{"formula": "HgAg₂SiTeS₃", "sg": "Cm, #8", "xc": "r2SCAN+rVV10", "centre of gravity of the occupied Te 5s states with respect to the top of the valence band [eV]": -11.35, "Te 5p electron count per atom (filled states)": 4.5, "centre of gravity of the occupied Te 5p states with respect to the top of the valence band [eV]": -2.70, "S 3p electron count per atom (filled states)": 4.8, "centre of gravity of the occupied S 3p states with respect to the top of the valence band [eV]": -3.66}
{"formula": "Sn₅K₂Cl₁₂", "sg": "C2/m, #12", "xc": "r2SCAN+rVV10", "centre of gravity of the occupied Cl 3p states with respect to the top of the valence band [eV]": -2.96}
{"formula": "PaKCs₂S₄", "sg": "P2/m, #10", "xc": "r2SCAN+rVV10", "centre of gravity of the occupied Pa 5f states with respect to the top of the valence band [eV]": -0.96, "S 3p electron count per atom (filled states)": 4.8, "centre of gravity of the occupied S 3p states with respect to the top of the valence band [eV]": -1.37}
{"formula": "Pu₂CuKTe₄", "sg": "Cmcm, #63", "xc": "r2SCAN+rVV10", "centre of gravity of the occupied Pu 5f states with respect to the top of the valence band [eV]": -0.97, "Te 5s electron count per atom (filled states)": 1.6, "centre of gravity of the occupied Te 5s states with respect to the top of the valence band [eV]": -10.89, "Te 5p electron count per atom (filled states)": 4.5, "centre of gravity of the occupied Te 5p states with respect to the top of the valence band [eV]": -2.48}